DFT results

1. BiGaF6 (R-3, No. 148), in the unit cell of BiInF6: HSE06 (remark: doubtful: a control may not isolate what it is meant to, or may not be quite as described) calculated smallest direct gap 6.464 eV
2. BaLa2O4 (Cmcm, No. 63): DD-r2SCANH calculated smallest direct gap 4.941 eV